Simulation summary

r²SCAN+rVV10 run on C7H13ClOPdS in P-1 finished: single-crystal elastic constant C44 = 9.8 GPa, single-crystal elastic constant C55 = 8.1 GPa, single-crystal elastic constant C66 = 6.3 GPa, single-crystal elastic constant C14 = 1.9 GPa, single-crystal elastic constant C15 = -0.4 GPa, single-crystal elastic constant C16 = 0.5 GPa
r²SCAN run on Ti6FeSb2 in P-62m finished: single-crystal elastic constant C11 = 189 GPa, single-crystal elastic constant C12 = 106 GPa, single-crystal elastic constant C13 = 88.4 GPa, single-crystal elastic constant C33 = 169 GPa, single-crystal elastic constant C44 = 85.3 GPa
r²SCAN run on RhY3O6 in R-3 finished: single-crystal elastic constant C11 = 268 GPa, single-crystal elastic constant C12 = 122 GPa, single-crystal elastic constant C13 = 133 GPa, single-crystal elastic constant C33 = 148 GPa, single-crystal elastic constant C44 = 58.0 GPa, single-crystal elastic constant C14 = 1.0 GPa
r²SCAN+rVV10 run on K4EuP2S8 in Ibam finished: single-crystal elastic constant C44 = 16.1 GPa, single-crystal elastic constant C55 = 19.7 GPa, single-crystal elastic constant C66 = 10.1 GPa
r²SCAN run on Ga2Mg3Ba in C2/m finished: single-crystal elastic constant C46 = 0.3 GPa
r²SCAN+rVV10 run on ZrSbS4 in C2/m finished: single-crystal elastic constant C11 = 35.3 GPa, single-crystal elastic constant C12 = 17.7 GPa, single-crystal elastic constant C13 = 29.3 GPa, single-crystal elastic constant C22 = 118 GPa, single-crystal elastic constant C23 = 26.0 GPa, single-crystal elastic constant C33 = 95.2 GPa
r²SCAN run on SnInO2 in R-3m finished: single-crystal elastic constant C11 = 188 GPa, single-crystal elastic constant C12 = 88.6 GPa, single-crystal elastic constant C13 = 62.9 GPa, single-crystal elastic constant C33 = 292 GPa, single-crystal elastic constant C44 = 29.7 GPa, single-crystal elastic constant C14 = -0.8 GPa
r²SCAN+rVV10 run on Ag2CuSe2O6 in C2/m finished: single-crystal elastic constant C11 = 98.1 GPa, single-crystal elastic constant C12 = 37.4 GPa, single-crystal elastic constant C13 = 30.3 GPa, single-crystal elastic constant C22 = 155 GPa, single-crystal elastic constant C23 = 20.9 GPa, single-crystal elastic constant C33 = 45.1 GPa
r²SCAN+rVV10 run on GaTeBr in Cmc2_1 finished: single-crystal elastic constant C44 = 13.6 GPa, single-crystal elastic constant C55 = 25.2 GPa, single-crystal elastic constant C66 = 5.5 GPa
r²SCAN run on InZnAgY in F-43m finished: single-crystal elastic constant C11 = 107 GPa, single-crystal elastic constant C12 = 66.7 GPa, single-crystal elastic constant C44 = 42.5 GPa
r²SCAN run on ε-dititanium nitride in P4_2/mnm finished: single-crystal elastic constant C11 = 311 GPa, single-crystal elastic constant C12 = 212 GPa, single-crystal elastic constant C13 = 110 GPa, single-crystal elastic constant C33 = 464 GPa, single-crystal elastic constant C44 = 152 GPa, single-crystal elastic constant C66 = 157 GPa
r²SCAN+rVV10 run on InGeS3 in P-31m finished: single-crystal elastic constant C11 = 123 GPa, single-crystal elastic constant C12 = 38.4 GPa, single-crystal elastic constant C13 = 9.3 GPa, single-crystal elastic constant C33 = 32.4 GPa, single-crystal elastic constant C44 = 6.7 GPa, single-crystal elastic constant C15 = 2.4 GPa
r²SCAN run on NH4MnAs3S6 in R3 finished: single-crystal elastic constant C15 = -2.3 GPa
r²SCAN run on CuIr2La2 in Immm finished: single-crystal elastic constant C11 = 165 GPa, single-crystal elastic constant C12 = 95.0 GPa, single-crystal elastic constant C13 = 83.2 GPa, single-crystal elastic constant C22 = 171 GPa, single-crystal elastic constant C23 = 72.2 GPa, single-crystal elastic constant C33 = 169 GPa
r²SCAN+U run on Mg3FeAl12Si4O36B4 in Pm finished: single-crystal elastic constant C44 = 64.4 GPa, single-crystal elastic constant C55 = 57.9 GPa, single-crystal elastic constant C66 = 119 GPa, single-crystal elastic constant C15 = -0.9 GPa, single-crystal elastic constant C25 = 0.2 GPa, single-crystal elastic constant C35 = -1.3 GPa
r²SCAN run on Al3Ga2La in C2/m finished: single-crystal elastic constant C46 = 21.4 GPa
r²SCAN run on Ga3Ni2Mg4 in C2/m finished: single-crystal elastic constant C46 = -18.7 GPa
r²SCAN run on PtSc3Si3 in Pnma finished: single-crystal elastic constant C44 = 86.1 GPa, single-crystal elastic constant C55 = 88.8 GPa, single-crystal elastic constant C66 = 86.2 GPa
r²SCAN+U run on FeLiSi2O6 pyroxene in P2_1/c finished: single-crystal elastic constant C44 = 73.8 GPa, single-crystal elastic constant C55 = 68.3 GPa, single-crystal elastic constant C66 = 76.5 GPa, single-crystal elastic constant C15 = -6.1 GPa, single-crystal elastic constant C25 = -1.7 GPa, single-crystal elastic constant C35 = -22.2 GPa
r²SCAN run on InNb4C3 in P6_3/mmc finished: single-crystal elastic constant C11 = 428 GPa, single-crystal elastic constant C12 = 127 GPa, single-crystal elastic constant C13 = 124 GPa, single-crystal elastic constant C33 = 362 GPa, single-crystal elastic constant C44 = 139 GPa
r²SCAN run on PrP3O9·3H2O in P-6 finished: single-crystal elastic constant C11 = 67.0 GPa, single-crystal elastic constant C12 = 8.3 GPa, single-crystal elastic constant C13 = 41.2 GPa, single-crystal elastic constant C33 = 149 GPa, single-crystal elastic constant C44 = 11.1 GPa
r²SCAN run on Mg2Pd2Zn3 in C2/m finished: single-crystal elastic constant C44 = 43.8 GPa, single-crystal elastic constant C55 = 27.2 GPa, single-crystal elastic constant C66 = 29.8 GPa, single-crystal elastic constant C15 = 2.6 GPa, single-crystal elastic constant C25 = 13.1 GPa, single-crystal elastic constant C35 = 15.9 GPa
r²SCAN+U run on VPO4 in Pnma finished: single-crystal elastic constant C11 = 170 GPa, single-crystal elastic constant C12 = 0.8 GPa, single-crystal elastic constant C13 = 67.7 GPa, single-crystal elastic constant C22 = 132 GPa, single-crystal elastic constant C23 = 12.5 GPa, single-crystal elastic constant C33 = 148 GPa
r²SCAN run on Tl18MgNa14K6 in Pm-3 finished: single-crystal elastic constant C11 = 37.1 GPa, single-crystal elastic constant C12 = 9.9 GPa, single-crystal elastic constant C44 = 14.7 GPa